- ZnPt (space group P213): PET-OMat-S (machine-learned potential) cell volume V (8 atoms) 120.1 Å³